Calculated properties

We ran r2SCAN on BiPbPt₂ [P6̄m2] and found that its calculated E_gap is 0.00 eV.
We ran r2SCAN on K₃BS₃ [R3m] and found that its calculated E_gap is 2.58 eV.
When PdRb₂I₂Br₄ [I4/mmm] is calculated with HSE06, the calculated E_gap is 1.05 eV.
We ran r2SCAN+rVV10 on GaAlBN3 [P3m1] and found that its calculated E_gap is 0.73 eV.
We ran PBE0@PBE on zincblende beryllium sulfide [F4̄3m] and found that its calculated E_gap is 4.72 eV. Experimentally, it has a band gap of 5.5 eV.
We ran r2SCAN on potassium cyanate [R3̄m] and found that its calculated E_gap is 4.74 eV.
We ran r2SCAN on CuPtPd₂ [Cmmm] and found that its calculated E_gap is 0.00 eV.
When YOs3Si2 [P6/mmm] is calculated with PBE, the calculated E_gap is 0.00 eV.
We ran HSE06 on BaSb2F12 [P-1] and found that its calculated E_gap is 7.38 eV.
We ran PBE on CdAu₂RbCs [Imm2] and found that its calculated E_gap is 0.00 eV.
We ran HSEsol on Ba₃GeTeS₄ [Pnma] and found that its calculated E_gap is 3.16 eV. In experiments on it, the band gap is 2.5 eV (orthorhombic).
We ran HSE06 on Pb₃GeO₅ [P1] and found that its calculated E_gap is 3.30 eV.